| crystal | space group | method | result |
|---|---|---|---|
| Pb2ZnO2Cl2 | C2/m | r2SCAN+rVV10 | unit cell volume 276.4 Å³; number of atoms in the cell 14 |
| BiLaSr2O6 | P4/mmm, tetragonal | vdW-DF2 | volume of the unit cell 186.4 Å³; number of formula units Z 1 |
| Nb2K2Si3O12 | C2/c, monoclinic | r²SCAN | unit-cell volume (76 atoms) 1066 Å³ |
| CaMgO2 | Pmmn, orthorhombic | r²SCAN | conventional cell volume (8 atoms) 92.87 Å³ |